Simulation summary

| crystal | functional | remark | result |
|---|---|---|---|
| cubic RbI(110)/monoclinic ZnAs2(100) interface | r²SCAN+rVV10 with HSE06 band edges | - | valence band offset Ev(RbI) − Ev(ZnAs2) -2.52 eV; conduction band offset Ec(RbI) − Ec(ZnAs2) 1.20 eV |
| trigonal CdAs2O6(10-11)/trigonal HfS2(0001) interface | r²SCAN+rVV10 with HSE06 band edges | - | valence band offset Ev(CdAs2O6) − Ev(HfS2) -2.25 eV; conduction band offset Ec(CdAs2O6) − Ec(HfS2) 0.12 eV |
| I-42d CdGeAs2(110) on I-42d AgGaSe2(110), fit 3 | HSE | this method missed its lab check | valence band offset Ev(CdGeAs2) − Ev(AgGaSe2) 0.72 eV; conduction band offset Ec(CdGeAs2) − Ec(AgGaSe2) -0.23 eV |
| cubic KCl(110)/orthorhombic MgB4(101) interface, lattice match 2 | r²SCAN+rVV10 with HSE06 band edges | - | valence band offset Ev(KCl) − Ev(MgB4) -4.82 eV; conduction band offset Ec(KCl) − Ec(MgB4) 1.10 eV |
| Pbcn CaNb2O6(010) on R3c BiAlO3(11-20) | r²SCAN+rVV10 with HSE06 band edges | - | valence band offset Ev(CaNb2O6) − Ev(BiAlO3) -1.00 eV |
| Pna21 BiInO3(010) on F-43m ZnTe(110) | r²SCAN+rVV10 with HSE06 band edges | - | valence band offset Ev(BiInO3) − Ev(ZnTe) -1.67 eV |
| monoclinic TaON(11-1)/monoclinic MgWO4(11-1) interface | r²SCAN+rVV10 with HSE06 band edges | - | valence band offset Ev(TaON) − Ev(MgWO4) 1.84 eV; conduction band offset Ec(TaON) − Ec(MgWO4) 0.106 eV |
| P42/mnm SnO2(100) on C2/c Ta2O5(100), fit 3 | r²SCAN+rVV10 with HSE06 band edges | - | valence band offset Ev(SnO2) − Ev(Ta2O5) -0.473 eV; conduction band offset Ec(SnO2) − Ec(Ta2O5) -2.31 eV |
| cubic AlSb(110)/zinc-blende ZnTe(110) interface | r²SCAN+rVV10 with HSE06 band edges | - | valence band offset Ev(AlSb) − Ev(ZnTe) 0.47 eV |
| rhombohedral AlF3(0001)/tetragonal LaCuOSe(101) interface | r²SCAN+rVV10 with HSE06 band edges | - | valence band offset Ev(AlF3) − Ev(LaCuOSe) -6.50 eV; conduction band offset Ec(AlF3) − Ec(LaCuOSe) 1.62 eV |
| cubic KCl(100)/stannite Cu2CdGeTe4(001) interface | r²SCAN+rVV10 with HSE06 band edges | - | valence band offset Ev(KCl) − Ev(Cu2CdGeTe4) -3.29 eV; conduction band offset Ec(KCl) − Ec(Cu2CdGeTe4) 2.78 eV |
| cubic BP(111)A/antifluorite Li2O(111) interface, lattice match 2 | r²SCAN+rVV10 with HSE06 band edges | - | valence band offset Ev(BP) − Ev(Li2O) 4.20 eV; conduction band offset Ec(BP) − Ec(Li2O) -0.519 eV |
| orthorhombic PtF4(010)/hexagonal ZnO(10-10) interface | r²SCAN+rVV10 with HSE06 band edges | - | valence band offset Ev(PtF4) − Ev(ZnO) -0.560 eV; conduction band offset Ec(PtF4) − Ec(ZnO) 0.220 eV |
| P-4m2 InGaAs2(100) [zincblende (110)] on P-62m SrP(10-10) | r²SCAN+rVV10 with HSE06 band edges | - | valence band offset Ev(InGaAs2) − Ev(SrP) -0.14 eV; conduction band offset Ec(InGaAs2) − Ec(SrP) -0.72 eV |
| α-SeO2(100)/trigonal GaPO4(0001) interface | r²SCAN+rVV10 with HSE06 band edges | - | valence band offset Ev(SeO2) − Ev(GaPO4) -1.03 eV; conduction band offset Ec(SeO2) − Ec(GaPO4) -2.72 eV |
| cubic ZnSe2(100)/tetragonal BaTiO3(100) interface | r²SCAN+rVV10 with HSE06 band edges | - | valence band offset Ev(ZnSe2) − Ev(BaTiO3) 1.87 eV; conduction band offset Ec(ZnSe2) − Ec(BaTiO3) 0.239 eV |
| pyroxene-type BiGaO3(010)/rhombohedral AgScO2(0001) interface | r²SCAN+rVV10 with HSE06 band edges | - | valence band offset Ev(BiGaO3) − Ev(AgScO2) -0.48 eV; conduction band offset Ec(BiGaO3) − Ec(AgScO2) -1.06 eV |
| cubic KZnF3(100)/cubic BaSnO3(100) interface | r²SCAN+rVV10 with HSE06 band edges | - | valence band offset Ev(KZnF3) − Ev(BaSnO3) -1.85 eV; conduction band offset Ec(KZnF3) − Ec(BaSnO3) 1.94 eV |
| cubic BAs(110)/cubic Ag2O(110) interface | r²SCAN+rVV10 with HSE06 band edges | - | valence band offset Ev(BAs) − Ev(Ag2O) 0.60 eV; conduction band offset Ec(BAs) − Ec(Ag2O) 1.33 eV |
| tetragonal AgLaOS(001)/orthorhombic BaTiO3(100) interface | r²SCAN+rVV10 with HSE06 band edges | - | valence band offset Ev(AgLaOS) − Ev(BaTiO3) 1.48 eV; conduction band offset Ec(AgLaOS) − Ec(BaTiO3) 0.358 eV |
| cubic Ge(110)/tetragonal AlInAs2(112) [zincblende (110)] interface, lattice match 2 | r²SCAN+rVV10 with HSE06 band edges | not checked against measurements | valence band offset Ev(Ge) − Ev(AlInAs2) 0.73 eV; conduction band offset Ec(Ge) − Ec(AlInAs2) 0.00 eV |
| hexagonal CuI(10-10)/tetragonal CuInSe2(110) interface | r²SCAN+rVV10 with HSE06 band edges | - | valence band offset Ev(CuI) − Ev(CuInSe2) -0.0260 eV; conduction band offset Ec(CuI) − Ec(CuInSe2) 1.83 eV |
| rhombohedral CaPtF6(01-12)/hexagonal ZnO(11-20) interface | r²SCAN+rVV10 with HSE06 band edges | - | valence band offset Ev(CaPtF6) − Ev(ZnO) -1.72 eV; conduction band offset Ec(CaPtF6) − Ec(ZnO) 0.401 eV |
| cubic RbI(110)/rhombohedral RhF3(01-12) interface | r²SCAN+rVV10 with HSE06 band edges | - | valence band offset Ev(RbI) − Ev(RhF3) 0.970 eV; conduction band offset Ec(RbI) − Ec(RhF3) 2.37 eV |